Eu4Sb2O in I4/mmm
functional: PBEsol+SOC
remark: doubtful: the average over energy may be far from the value at the Fermi level itself, and can even change the other way
density of states within about 0.2 eV of the Fermi level: 1.634 states/eV per atom

Nb2MoNi in Fm-3m, on the lattice of Nb2MoRu
functional: HSE06 hybrid DFT
remark: doubtful: the cells may be in different spin or electronic states, so their differences needn't come from the stated change
density of states within about 0.2 eV of the Fermi level: 0.352 states/eV per atom
shear modulus (Hill average): 66.24 GPa
Young's modulus (Hill average): 178.0 GPa
elastic constant C11: 274.2 GPa
elastic constant C12: 147.1 GPa
elastic constant C44: 68.08 GPa

CaMgAu2Ga in I-4m2
functional: r²SCAN+SOC
density of states within about 0.2 eV of the Fermi level: 0.451 states/eV per atom

LaCu2Ga3 in P6/mmm, -1.6% biaxial strain in the (10-10) plane
functional: HISS
density of states within about 0.2 eV of the Fermi level: 0.229 states/eV per atom
mean in-plane stress, positive in tension: -2.401 GPa

quaternary Heusler MnCoNiSn in #216
functional: HISS
density of states within about 0.2 eV of the Fermi level: 0.168 states/eV per atom
spin polarisation near the Fermi level: 32.80 %
largest spin moment on one atom: 4.259 μB

MnAlPb in #107
functional: HSE06 hybrid DFT
remark: doubtful: it relaxed to a cell whose proportions differ from the given one's by over 8%
density of states within about 0.2 eV of the Fermi level: 0.395 states/eV per atom
spin polarisation near the Fermi level: -0.54 %
largest spin moment on one atom: 4.304 μB

W2Mn4GeSi in #123
functional: DFT (PBEsol)
density of states within about 0.2 eV of the Fermi level: 0.455 states/eV per atom
shear modulus (Hill average): 118.3 GPa
Young's modulus (Hill average): 310.7 GPa
elastic constant C11: 448.0 GPa
elastic constant C12: 182.2 GPa
elastic constant C13: 188.6 GPa

Cd2La2Sb2N in I4/mmm
functional: r2SCAN meta-GGA
density of states within about 0.2 eV of the Fermi level: 0.363 states/eV per atom

La2Ni3Sn in #187
functional: HSE06 hybrid DFT
density of states within about 0.2 eV of the Fermi level: 0.494 states/eV per atom

TaIr, (101) slab, about 11 Å thick ({210} on the underlying cubic axes)
functional: HSE06 hybrid DFT
density of states within about 0.2 eV of the Fermi level: 0.642 states/eV per atom

Ba3S in #67
functional: HSEsol+SOC
density of states within about 0.2 eV of the Fermi level: 0.493 states/eV per atom

TaZr3C4 in Pm-3m, on the lattice of TaTi3C4
functional: r²SCAN-L
density of states within about 0.2 eV of the Fermi level: 0.194 states/eV per atom